Simulation summary

Task: estimate the r2SCAN result for barium calcium tungstate in C2/m, #12.
Answer: energy above hull 0.0 meV/atom, cohesive energy 6.19 eV/atom, density 6.66 g/cm³ and formation energy with spin-orbit coupling -3.068 eV/atom

Task: estimate the r2SCAN result for bismuth indate in C2/c, #15.
Answer: nearest neighbours (In–O) 2.13 Å and nearest neighbours (Bi–O) 2.16 Å

Q: What does r²SCAN+U give for MnNiMg14O16 in P4/mmm, #123 (at T = 600 K)?
A: The frequency below which heat is carried in 100 nm grains (50%) is 142 cm-1 and the frequency below which heat is carried in 100 nm grains (90%) is 375 cm-1.

Task: estimate the r²SCAN+rVV10 result for MgZnS2 in P-4m2.
Answer: theoretical band gap 3.2 eV

Task: estimate the r²SCAN+U result for Y2CoGeO6 in P21/c.
Answer: field gradient Vzz (Y) -7.73 ×10²¹ V/m², field gradient's asymmetry (Y) 0.37, field gradient Vzz (Co) 10.8 ×10²¹ V/m², field gradient's asymmetry (Co) 0.27, quadrupole coupling size (Co) 109 MHz and highest NQR line (Co) 23.3 MHz

Task: estimate the SevenNet-l3i5+D3(BJ) (machine-learned potential) result for In2SeS4 in C2/m, #12 (remark: doubtful: the cell and its end members may not have kept one structure).
Answer: energy of mixing from In2Se5 and In2S5 in the C2/m structure -70.03 meV/atom

Task: estimate the HISS result for Pt3Sn2SSe9 in P3m1, #156.
Answer: theoretical gap between filled and empty levels 0.159 eV

Q: What does r2SCAN give for Pd2AgF6 in C2/m, #12?
A: The energy above hull is 104 meV/atom, the cohesive energy is 3.14 eV/atom and the density is 4.77 g/cm³.

Q: What does r²SCAN+U give for V3FeO8 in Cm, #8?
A: The hole mass (along b) is 4.4 m_e and the hole mass (at 8° from the normal to the ab plane) is 35 m_e.

Q: What does r2SCAN give for Ta5B6 in Cmmm, #65 (at T = 600 K) (remark: metallic, and in good metals electrons carry most of the heat; the lattice part leaves out scattering by electrons, so may be too high)?
A: The lattice thermal conductivity (a) is 32 W/(m K), the lattice thermal conductivity (b) is 17 W/(m K) and the lattice thermal conductivity (c) is 25 W/(m K).

Task: estimate the r²SCAN+rVV10 result for Ag2BaGeSe3S in P1, #1.
Answer: vibrational free energy (50 K) 23 meV/atom, vibrational free energy (100 K) 16 meV/atom, vibrational free energy (200 K) -12 meV/atom, vibrational free energy (298 K) -50 meV/atom, vibrational free energy (600 K) -213 meV/atom and vibrational free energy (1000 K) -487 meV/atom

Task: estimate the r2SCAN result for Ga3Sc in P63/mmc, #194.
Answer: interband ε2 (3 eV) 23 and interband ε2 (5 eV) 9.2

Task: estimate the PBEsol result for TiNb2SiC4 in P3m1, #156 (remark: without LO-TO splitting).
Answer: highest zone-center phonon 703 cm-1

Task: estimate the PBEsol result for LiSePS in Pm, #6.
Answer: lowest optical phonon at the zone centre (negative if imaginary) 110.4 cm⁻¹

Task: estimate the r²SCAN+U result for V3O5 in P-1.
Answer: mean Bader basin volume (V) 7.7 Å³ and mean Bader basin volume (O) 11.9 Å³

Task: estimate the r²SCAN+rVV10 result for arsenic(III) oxide in P21, #4 (layer: kind 1 of 2).
Answer: theoretical layer band gap 4.22 eV and theoretical layer least direct gap 4.24 eV

Q: What does vdW-DF-cx give for the (100) surface of TiAg4 in I4/m (9.6 Å film)?
A: The density of states within about 0.2 eV of the Fermi level is 0.792 states/eV per atom.

Task: estimate the r2SCAN result for Ca2IrCuAl4 in Amm2.
Answer: interband ε2 (0.5 eV) 87, interband ε2 (0.75 eV) 51, interband ε2 (1 eV) 29, interband ε2 (1.25 eV) 21, interband ε2 (1.5 eV) 18 and interband ε2 (2 eV) 12

Q: What does r2SCAN give for Ga4Au7Y3 in C2/m, #12?
A: The interband ε2 (3 eV) is 11 and the interband ε2 (5 eV) is 7.6.

Q: What does r2SCAN give for Al4Mo2Gd in I4/mmm, #139?
A: The formation energy is -0.4 eV/atom.

Q: What does r2SCAN give for PTO in R3m, #160 (cell parameters taken from PbHfO3)?
A: The mean distance to the nearest neighbour is 1.963 Å and the mean distance from the Ti site to its 6 nearest neighbours is 2.108 Å.

Q: What does HSE06+D3(BJ) give for LiH4PCO3 in P21/c, #14 (+1.2% axial strain in the [010] direction) (remark: doubtful: the cell may not be fully relaxed)?
A: The hole mass (harmonic mean over directions) is 3.688 m_e, the energy relative to the unstrained cell is 0.191 meV/atom and the uniaxial stress, positive in tension is 0.394 GPa.

Q: What does r2SCAN give for NiRuP4 in P2/m?
A: The colour CIELAB (L*) is 75, the colour CIELAB (a*) is -1, the colour CIELAB (b*) is -2 and the colour CIELAB (C*) is 3.

Q: What does r2SCAN give for ZnPtY in Cmcm, #63?
A: The wavelength (dip in reflectance) is 420 nm and the reflectance (dip in reflectance) is 34 %.